DFT results

Compound & Symmetry & Theory & Result \\
\hline
Ga$_{3}$Br$_{5}$ & R3 & r2SCAN+rVV10 & unit cell volume (hexagonal axes) 1567 Å³; number of formula units Z 6; volume per atom 32.64 Å³ \\
LiNaNb$_{2}$Se$_{6}$ & Pmm2 & r²SCAN & unit cell volume 297.0 Å³; number of formula units Z 1; volume per atom 29.70 Å³ \\
RuIn$_{2}$ & P4/mmm & r²SCAN & unit cell volume 63.21 Å³; number of formula units Z 1 \\
RbPuSnCl$_{6}$ & P312 & r2SCAN+U & unit cell volume 322.7 Å³; number of formula units Z 1 \\